Computed values

With DFT-PBE, we obtain for tetragonal K2Cu3Se3 (#129) a unit cell volume (16 atoms) of 365.1 Å³.

With DFT-r2SCAN, we obtain for monoclinic CeNiCu (#12) a unit cell volume of 209.9 Å³ and a number of formula units Z of 4.

With DFT-r2SCAN, we obtain for WTiZrSnS8 (P-1) a unit cell volume (12 atoms) of 266.1 Å³.

Calculations on monoclinic Lu3TaO7 (#14) with DFT-r2SCAN yield a unit cell volume (44 atoms) of 558.8 Å³.

With DFT (LDA), we obtain for monoclinic InGa2As2Sb (#8) a unit cell volume (Z = 4) of 629.0 Å³ and a volume per atom of 26.21 Å³.

Calculations on orthorhombic TlCuSbS3 (#63) with DFT-r2SCAN yield a unit cell volume (Z = 4) of 539.5 Å³.

With rVV10, we obtain for orthorhombic C2N2Se3 (#62) a unit cell volume (28 atoms) of 590.7 Å³ and a volume per atom of 21.09 Å³.

With r2SCAN+SOC, we obtain for tetragonal TiGaAs (#129) a unit cell volume (Z = 2) of 100.5 Å³ and a volume per atom of 16.76 Å³.

With DFT-r2SCAN, we obtain for ilmenite-type ZnTiO3 (#148) a unit cell volume (hexagonal axes, Z = 6) of 310.6 Å³.

Calculations on tetragonal TiW5Al2 (#115) with DFT-PBEsol yield a unit cell volume (Z = 1) of 121.7 Å³.

Calculations on tetragonal CsTa8Ga2Sb4 (#123) with DFT-r2SCAN yield a unit cell volume of 360.0 Å³ and a number of atoms in the cell of 15.

Calculations on rhombohedral Al5P3BiSb (#160) with DFT-HSE06 yield a unit cell volume (hexagonal axes) of 725.6 Å³, a number of atoms in the cell of 30 and a volume per atom of 24.19 Å³.